{"formula": "orthorhombic Y2TiO5", "case": "substitutional Nb on the Ti site (Nb_Ti)", "xc": "r²SCAN with HSE06 band edges", "donor level (0/1+) above Ev [eV]": 4.17, "acceptor ionization energy (1-/0) [eV]": 4.87}